F on O's site in V2O3(SeO4)2 [C2/c] (site 8f at 0.15 0.12 0.91) was studied in r²SCAN with HSE06 band edges (remark: further charges may be stable), where its FWHM at 300 K of the luminescence from hole capture by a centre of charge 0 equals 0.62 eV.

rhombohedral Sn15RhMg16O48 [R3] was studied in r²SCANh, where its theoretical E_g equals 1.55 eV.

Within isotropic Eliashberg theory in PBEsol, full-Heusler SnPd2Y is found to have an isotropic Migdal–Eliashberg critical temperature of 5.1 K. Experiment gives it a superconducting temperature of 4.92 K (D0_3 (BiF3 type)).

Within r2SCAN, BaGe [Cmcm] is found to have a CIELAB lightness L* of 70, a CIELAB a* (+ red, − green) of 1, a CIE 1976 b* coordinate of -4 and a C* value in CIELAB color space of 4.

orthorhombic Cr3Cl5F [Cmmm] was studied in r²SCAN+U+rVV10, where its electron DOS effective mass equals 13 m_0, its N_C (300 K) equals 1.2e+21 per cm³, its energy offset of the next same-spin conduction band equals 0.00 eV, its effective mass of a hole (m*_h) equals 12 m_0, its valence band DOS mass equals 12 m_0 and its N_v at 300 K equals 1e+21 per cm³.

Within r²SCAN+rVV10, rhombohedral La8P3OS4 [R-3m] is found to have a wavelength of the reflectance dip of 650 nm and a reflectance at the local minimum of the reflection spectrum of 5 %.

orthorhombic La9BaAs8SeS [Pmmm] was studied in r²SCAN+rVV10, where its E_surf for the lowest-energy termination of the most easily formed face equals 0.44 J m⁻² and its work function ϕ of the energetically favoured termination of the easiest-to-form crystal face equals 1.36 eV.

Sc2HfInB4 [P-6m2] was studied in r2SCAN, where its mass per unit volume equals 6.75 g cm⁻³, its E_coh per atom equals 6.04 eV atom⁻¹ and its N(E_F) equals 0.362 per eV per atom.

Within r2SCAN, orthorhombic Pb3In2Cd(1 0 0) surface [Cmmm] is found to have a γ_surf of 0.35 J m⁻².

A terbium-for-calcium substitution in orthorhombic CaSr3O4 [Cmmm] (in the growth that favours it most) was studied in r²SCAN with HSE06 band edges, where its formation energy (E_F = E_g/2) equals -1.73 eV.

Within r2SCAN, monoclinic InKF3 [C2/m] is found to have an effective electron mass at 2° to the ab-plane normal of 0.53 m_0, an electron effective mass m_e* along the b direction of 0.73 m_0 and a m_e* (2° from [100]) of 3.8 m_0.

tetragonal RuGaBiO6 [P42nm] was studied in r2SCAN, where its arithmetic mean of the phonon frequencies equals 361 1/cm, its θ_D (from mean phonon frequency) equals 693 K, its largest phonon band gap equals 42 1/cm, its ZPE equals 67.2 meV atom⁻¹ and its isochoric specific heat capacity (298 K) equals 0.359 J/(g K).

monoclinic MnZrScSi2 [C2/m] was studied in r²SCAN + SOC, where its MAE density equals 0.071 MJ/m³ and its MCA energy equals 0.037 meV per magnetic atom.

tetragonal PtLaSr2Ba [P4/mmm] was studied in r2SCAN, where its spectral width of the indefinite-permittivity range equals 0.00 eV and its average interband contribution to Im(ε) in the 800–2500 nm range equals 24.

Within r2SCAN, tetragonal AlAgCa4 [P4/mmm] is found to have a formation energy per atom of -0.17 eV atom⁻¹.

Within r²SCAN+rVV10, tetragonal La3NaTe4 [I4/mmm] is found to have a magnetic moment per atom of 0.00 μB per atom.

Gd3ZnAlS7 [P63] was studied in r2SCAN, where its average second-order on-site IFC of Gd atoms equals 112 N/m, its average second-order on-site IFC of Zn atoms equals 136 N/m, its average second-order on-site IFC of Al atoms equals 212 N/m and its average second-order on-site IFC of S atoms equals 126 N/m.

Within r²SCAN with HSE06 band edges, Cl on O's site in BaZn2(PO4)2 [P21/c] (site 4e at 0.44 0.65 0.62, in the growth that favours it most) is found to have a formation energy in the +1 charge state with the Fermi level at the valence band maximum of -1.62 eV, a formation energy in the 0 charge state with the Fermi level at the valence band maximum of 2.97 eV and a formation energy in the -1 charge state with the Fermi level at the valence band maximum of 5.99 eV.

orthorhombic Zn2AsO5H [Pnnm] was studied in r²SCANh, where its theoretical minimum direct energy gap equals 4.00 eV, its mass per unit volume equals 4.48 g cm⁻³ and its E_hull (compound itself excluded from the hull) equals -22 meV atom⁻¹. When it is measured, the density is 4.4 g/cm³ (adamite, average specific gravity of natural samples).

The (211) surface of NaYTiO4 [Pbcm] (ending in O (out of Na2O) over 2 Na (out of Na2O) and 2 O, from the bulk band edges) was studied in HSE06, where its surface ionization energy equals 6.75 eV.

trigonal AlIn2SbAs2 [P3m1] was studied in LDA (remark: doubtful: it includes the strain energy of another functional's geometry), where its formation energy per atom equals -0.19 eV atom⁻¹.

Within r²SCAN with HSE06 band edges, a magnesium-for-sodium substitution in monoclinic PbNaB5O9 [P21/c] (in the growth that favours it most) (remark: further charges may be stable) is found to have a formation energy in the +1 charge state with the Fermi level at the valence band maximum of -2.05 eV, a formation energy in the 0 charge state with the Fermi level at the valence band maximum of 2.15 eV and a formation energy in the -1 charge state with the Fermi level at the valence band maximum of 8.14 eV.

triclinic Al3Sc2SiGe [P-1] (+1.5% biaxial strain in the (001) plane) was studied in r2SCAN, where its density of states within about 0.4 eV of the Fermi energy equals 0.294 states/eV per atom, its total energy per atom referenced to zero strain equals 5.196 meV atom⁻¹ and its ⟨σ_∥⟩ (tension positive) equals 3.024 GPa.

Within r2SCAN, tetragonal Zn5Y4Ca [P4/mmm] is found to have a ρλ along the worst axis of 20.6 ×10⁻¹⁶ Ω m².

tetragonal Ru4CuSr10O20 [I4/m] was studied in r2SCAN, where its convex hull distance ΔE_hull equals 0.0 meV atom⁻¹, its E_coh per atom equals 5.30 eV atom⁻¹ and its mass per unit volume equals 5.75 g cm⁻³.

Within r2SCAN, the (221) surface of Fe13Ge3 [Pm-3m] is found to have a γ_surf of 2.11 J m⁻².

Within r2SCAN, trigonal Sn2CeBa3O9 [P-3m1] is found to have a r²SCAN energy gap without spin-orbit interaction of 2.59 eV.

Within r2SCAN, tetragonal PdRh4La2As3 [P-4m2] is found to have a shortest Rh–As bond length of 2.36 Å, a shortest Rh–Pd bond length of 2.61 Å and a shortest La–Rh bond length of 3.11 Å.

Within r²SCAN with HSE06 band edges, N on O's site in BaPd(SO4)2 [C2/m] (site 8j at 0.0 0.26 0.31) is found to have an ε(0/1−) − E_v of 2.51 eV and an E_c − ε(0/1−) of 0.82 eV.

Within PET-MAD-S 1.6 (machine-learned potential), hexagonal InNiY [P-62m] is found to have a mean atomic volume of 20.0 Å^3/atom.

trigonal Nb2PuK3O9 [P-3m1] was studied in r²SCAN+U, where its magnetic moment per atom equals 0.00 μB per atom.

a TiO2 (100) (P42/mnm)/cubic BaZrO3 (100) stack was studied in r²SCAN+rVV10, where its work of separation per unit area equals 1.23 J m⁻², its minimum atom–atom distance between film and substrate equals 1.78 Å and its interface dipole Δ equals 1.50 eV.